Calculated properties

| Formula | Space group | Method | Remark | Result |
|---|---|---|---|---|
| amorphous antimony-tellurium-selenium (5 at.% Sb, 23 at.% Te and 72 at.% Se) | - | r2SCAN+rVV10 | a learned potential made the glass | vibrational specific heat (harmonic, T = 500 K) 0.267 J/g·K; vibrational specific heat (harmonic, T = 600 K) 0.268 J/g·K |
| YCuSeS | P3m1, No. 156 | r2SCAN | - | rms vibrational amplitude of yttrium along a single axis at T = 298 K 0.092 Å; rms vibrational amplitude of copper along a single axis at T = 298 K 0.122 Å; rms vibrational amplitude of selenium along a single axis at T = 298 K 0.088 Å; rms vibrational amplitude of sulfur along a single axis at T = 298 K 0.092 Å |